At the r²SCAN level, ordered Na$_{0.5}$Li$_{0.5}$VS$_{2}$ (P$\bar{3}$m1) shows a harmonic mean of the directional hole effective masses of 1.065 m_0.